Calculated properties

Sb<sub>6</sub>Se<sub>3</sub>Te [Pm, #6]
functional: SG4
unit cell volume (10 atoms): 273.0 Å³

O<sub>8</sub>Si<sub>3</sub>Sn [Fmm2, #42]
functional: DFT-PBE
unit cell volume: 973.8 Å³
number of formula units Z: 4

CuZn [R-3m, #166]
functional: MACE-MPA-0 (machine-learned potential)
conventional cell volume (hexagonal axes, 6 atoms): 78.56 Å³

Ba<sub>2</sub>C<sub>12</sub>HF [P-6m2, #187]
functional: DFT-r2SCAN
unit cell volume (16 atoms): 182.7 Å³

RuZr<sub>4</sub> [I4/m, #87]
functional: DFT-PBEsol
volume of the conventional unit cell: 199.3 Å³
number of atoms in the cell: 10
volume per atom: 19.93 Å³

Ni2Fe2Co3 [Cm]
functional: EAM (force field)
cell volume (Z = 2): 156.3 Å³

MnPtSb [F-43m, #216]
functional: DFT (LDA)
cell volume (12 atoms): 224.8 Å³

Y6FeAl2 [P-62m]
functional: DFT-r2SCAN
volume of the unit cell (Z = 1): 242.5 Å³
volume per atom: 26.95 Å³

GeSc<sub>2</sub> [I4/mmm, #139]
functional: DFT-r2SCAN
volume of the conventional unit cell (Z = 4): 249.0 Å³
volume per atom: 20.75 Å³

In<sub>2</sub>O<sub>7</sub>Zn<sub>4</sub> [P6<sub>3</sub>/mmc, #194]
functional: DFT-r2SCAN
unit cell volume: 328.1 Å³
number of formula units Z: 2
volume per atom: 12.62 Å³

Ge3Si3N8 [Cc]
functional: MACE-MPA-0 (machine-learned potential)
unit cell volume: 655.6 Å³
number of atoms in the cell: 56

GeMgY [I4/mmm, #139]
functional: DFT-r2SCAN
unit-cell volume (12 atoms): 266.8 Å³
volume per atom: 22.23 Å³

CoIrRu [P3m1, #156]
functional: DFT-PBEsol
remark: not the ground state
cell volume V: 38.23 Å³
number of formula units Z: 1

Al<sub>2</sub>AsInP<sub>2</sub> [Imm2, #44]
functional: DFT-PBEsol
cell volume: 273.4 Å³
number of atoms in the cell: 12
volume per atom: 22.78 Å³

PbHgF8 [P-1]
functional: DFT-r2SCAN
unit cell volume (20 atoms): 295.8 Å³

fcc nickel monohydride
functional: DFT-PBEsol
volume of the unit cell (Z = 4): 49.38 Å³

AlN<sub>2</sub>Sc [R-3m, #166]
functional: SCAN+rVV10
conventional cell volume (hexagonal axes, 12 atoms): 117.3 Å³

Pt<sub>2</sub>S<sub>2</sub>Se<sub>4</sub>Ti [Cm, #8]
functional: r2SCAN+D3(BJ)
conventional cell volume: 377.0 Å³
number of atoms in the cell: 18

CdMgS<sub>2</sub> [P3m1, #156]
functional: DFT-PBE
unit cell volume: 98.22 Å³
number of formula units Z: 1

AuIn3P2Te2 [P-4m2]
functional: GAM
unit cell volume (Z = 1): 248.8 Å³

C<sub>10</sub>H<sub>4</sub>I<sub>2</sub>N<sub>4</sub>S<sub>4</sub> [P2<sub>1</sub>/c, #14]
functional: r2SCAN+D3(BJ)
remark: doubtful: it relaxed to a cell whose proportions differ from the given one's by over 8%
volume of the conventional unit cell (48 atoms): 768.7 Å³

molybdenum (Mo)
functional: PET-MAD-S 1.6 (machine-learned potential)
unit cell volume (2 atoms): 31.62 Å³
volume per atom: 15.81 Å³

As<sub>2</sub>Li<sub>9</sub>Sb [P-3m1, #164]
functional: DFT-HSE06
unit cell volume (12 atoms): 182.3 Å³

C49 hafnium disilicide
functional: DFT-PBEsol
cell volume: 191.0 Å³
number of atoms in the cell: 12
volume per atom: 15.92 Å³

Fe<sub>3</sub>MnTe<sub>4</sub> [Cm, #8]
functional: DFT-r2SCAN
unit cell volume (16 atoms): 433.3 Å³

Ba6N3Br2Cl [C2/m]
functional: r2SCAN+rVV10
volume of the conventional unit cell (24 atoms): 679.2 Å³

MoO<sub>6</sub>W [P4mm, #99]
functional: PW91
unit cell volume: 115.3 Å³
number of atoms in the cell: 8

Cl<sub>6</sub>LiMoRb<sub>2</sub> [P-6m2, #187]
functional: DFT-r2SCAN
unit cell volume: 527.4 Å³
number of formula units Z: 2
volume per atom: 26.37 Å³

AsGeS [P-1, #2]
functional: r2SCAN+rVV10
volume of the unit cell (Z = 2): 145.1 Å³

L11 CuPt [R-3m, #166]
functional: DFT-PBEsol
unit cell volume (hexagonal axes, 6 atoms): 80.77 Å³

Mg2Ti2Se5 [P1]
functional: r2SCAN+rVV10
volume of the conventional unit cell (54 atoms): 1114 Å³

Nb<sub>6</sub>Ta<sub>2</sub>V [P-1, #2]
functional: DFT-r2SCAN
cell volume V: 158.8 Å³
number of formula units Z: 1
volume per atom: 17.65 Å³